AlInZnSe4 (space group I-4, No. 82) by PET-OMAD-S (machine-learned potential) → G_VRH 21.04 GPa, Hill Young's modulus E_H 52.94 GPa, elastic constant C11 54.37 GPa, elastic constant C12 23.49 GPa, elastic constant C13 29.86 GPa, elastic constant C33 53.74 GPa
Ni3CoRu6 (space group P4mm, No. 99) by SevenNet-l3i5 (machine-learned potential) → V/N 12.9 Å³/atom
C15 HfNi2 (space group Fd-3m) by the Boltzmann equation for a metal (r2SCAN, scaled by Ziman's formula, with PBEsol's spin-orbit correction) → phonon-limited resistivity at 77 K from the Ziman formula (r2SCAN, including any spin-orbit correction) 12.29 micro-ohm cm
Ni2SbTe3 (space group C2/m) by r2SCAN → ⟨q_Bader⟩(Ni) -0.03 e, ⟨q_Bader⟩(Sb) 0.26 e, ⟨q_Bader⟩(Te) -0.06 e
Nb2ScYGe2 (space group P4mm, No. 99) by r2SCAN → Y 4d electron count per atom (filled states) 2.1, occupied Y 4d band center relative to the Fermi level -2.06 eV, Sc 3d electron count per atom (filled states) 1.7, occupied Sc 3d band center relative to the Fermi level -1.55 eV, Nb 4d electron count per atom (filled states) 4.3, occupied Nb 4d band center relative to the Fermi level -1.99 eV
GaN, Sb diffusing interstitially, 3+ charge state by r2SCAN (remark: In r2SCAN another form that isn't compact lies up to 0.1 eV below the one that the barrier counts from) → migration energy for two-dimensional diffusion in the (0 0 1) plane 1.59 eV, upper-bound estimate of the three-dimensional migration energy barrier 2.58 eV
WB(112) [I41/amd]/LaAsTe(101) [Pnma] by r2SCAN+rVV10 → d_min (film–substrate) 2.70 Å, dipole-induced potential shift at the interface 1.06 eV
CuAu7 (space group Fm-3m, No. 225) by SG4 → V/N 16.4 Å³/atom
NbLaSr2N4 (space group Pmn21, No. 31), neutral La self-interstitial, 32-atom cell, from the pure elements by MS2 (remark: doubtful: it includes the strain energy of another functional's geometry) → defect formation enthalpy ΔH_f 3.62 eV
wurtzite-stannite SnZnCu2S4, +2.4% biaxial strain in the (010) plane, other dimensions held by HSE06 → computed electronic band gap 1.28 eV
YTiSbO6 (space group P-31c) by r2SCAN → mean vibrational wavenumber of the Y sublattice 163 1/cm, mean vibrational wavenumber of the Ti sublattice 308 1/cm, mean vibrational wavenumber of the Sb sublattice 235 1/cm, mean vibrational wavenumber of the O sublattice 451 1/cm
InSb3S6 (space group Cmc21, No. 36), freestanding sheet, 1 layer by TASK → E_vac − E_CBM 3.78 eV